Simulation summary

compound & symmetry & case & theory & remark & result \\
\hline
KPtO$_{6}$I & P312 & - & r²SCAN+D3(BJ) & doubtful & electron effective mass m* 2.61 m_0 \\
RuOF$_{2}$ & Immm & - & r²SCAN+rVV10 & - & in-plane m$_{e}$* 0.33 m_0; m$_{e}$* (DOS) 6.4 m_0; effective conduction band density of states (300 K) 4.1e+20 per cm³; separation between the lowest conduction band and the next one of the same spin 0.04 eV; effective hole mass 0.43 m_0; effective hole mass in the layer plane 0.29 m_0 \\
BaWO4 & P21/c & Y on Ba's site, site 4e at 0.5 0.56 0.85 & r²SCAN with HSE06 band edges & further charges may be stable & ZPL energy for hole capture by the 0 charge state 4.07 eV; relaxation energy E$_{rel}$ (hole capture, initial charge 0) 1.05 eV; mean energy of the phonons coupled to hole capture by a centre of charge 0 76 meV; Huang–Rhys factor (lower bound) for hole capture in the 0 charge state 13.8; classical hole capture barrier (q = 0) 2.16 eV; PL peak position for radiative hole capture by the 0 charge state 3.02 eV \\
Zr$_{3}$Ag & Pm-3n & on the lattice of Zr3Zn & GGA-PBEsol & - & electron-phonon coupling strength λ 0.821; electronic MFP λ$_{e}$ (T = 300 K) 2.162 nm \\
grattarolaite (Fe$_{3}$O$_{3}$(PO$_{4}$)) & - & - & r²SCAN+U & - & modulus of rigidity (G) 54 GPa; modulus of elasticity in tension 145 GPa \\
BaCu(PO$_{4}$)Cl & P2$_{1}$2$_{1}$2$_{1}$ & - & r²SCAN+U & - & distance to the convex hull 0.0 meV/atom; mass density 4.40 g/cm³ \\
MgZnNiMnTi$_{4}$O$_{12}$ & P1 & - & r²SCAN+U & - & ⟨μ$_{spin}$(Ni)⟩ including induced moments 2 μ_B; ⟨μ$_{spin}$(Mn)⟩ including induced moments 5 μ_B \\
CrSnS$_{2}$ & P2$_{1}$/m & - & r²SCAN+rVV10 & - & net spin moment 0.00 Bohr magnetons per atom \\
YBiO$_{2}$S & P3m1 & on the lattice of LaBiO2S & GGA-PBEsol & - & lowest optical phonon frequency at Γ (imaginary shown as negative) 78.20 cm^-1 \\
ErZnSn$_{2}$ & P4/nmm & - & r²SCAN & - & Drude plasma frequency 5.37 eV; rms Fermi velocity ⟨v_F²⟩^(1/2) 8.27 ×10⁵ m/s; ρλ 15.1 ×10⁻¹⁶ Ω m²; smallest principal plasma frequency 4.13 eV; largest principal plasma frequency 5.89 eV; figure of merit ρλ along the optimal transport axis 13.0 ×10⁻¹⁶ Ω m² \\
CaYPuO$_{6}$ & P-31c & - & r²SCAN & - & conduction-band effective mass parallel to the ab plane 16 m_0; electron effective mass m$_{e}$* along the c direction 35 m_0 \\
CsHoSnCl$_{6}$ & P312 & - & r²SCAN+rVV10 & - & EFG V$_{zz}$ (Cs) -1.53 ×10²¹ V/m²; electric field gradient asymmetry η at the cesium nucleus 0.00; unsigned quadrupole coupling constant (QCC) of Cs 0.127 MHz; highest NQR transition frequency for Cs 0.027 MHz; EFG V$_{zz}$ (Sn) 1.18 ×10²¹ V/m²; electric field gradient asymmetry η at the tin nucleus 0.00 \\